Calculated properties

DFT (PBEsol) predicts that Zn3P2O8 (Cmce, No. 64) has a unit cell volume of 585.7 Å³, a number of formula units Z of 4 and a volume per atom of 11.26 Å³.

DFT (PBEsol) predicts that FeMnNi2 (F-43m) (remark: not the ground state) has a unit cell volume of 177.8 Å³ and a number of atoms in the cell of 16.

DFT (r2SCAN) predicts that BeIn2SiN4 (I-42m, No. 121) has a unit cell volume of 187.0 Å³ and a number of atoms in the cell of 16.

PBEsol+U gives AuReO4 (I4_1/a, No. 88) a unit cell volume of 320.3 Å³ and a number of atoms in the cell of 24.

DFT (PBEsol) gives fcc technetium a unit cell volume (4 atoms) of 56.15 Å³.

PET-OMAD-S (machine-learned potential) predicts that KSbO3 (potassium metaantimonate) (Pnma, No. 62) (remark: doubtful) has a unit cell volume of 252.9 Å³ and a number of atoms in the cell of 20.

vdW-DF2 gives InBiS2 (Cm, No. 8) a unit cell volume (8 atoms) of 245.1 Å³.

DFT (r2SCAN) predicts that LiNbF6 (R-3) has a unit cell volume (hexagonal axes, 24 atoms) of 319.2 Å³ and a volume per atom of 13.30 Å³.

AM05 gives Al2S3 (aluminum sulfide) (Cc, No. 9) a unit cell volume of 436.9 Å³ and a number of formula units Z of 4.

DFT (r2SCAN) predicts that HfSn2 (P6_422, No. 181) has a unit cell volume of 199.9 Å³ and a number of atoms in the cell of 9.

DFT-LDA predicts that CsKNa2C4 (Pmm2) has a unit cell volume of 159.3 Å³ and a number of atoms in the cell of 8.

DFT (r2SCAN) predicts that Zn3Ga4Ge6N14 (P3, No. 143) has a unit cell volume (Z = 1) of 314.6 Å³.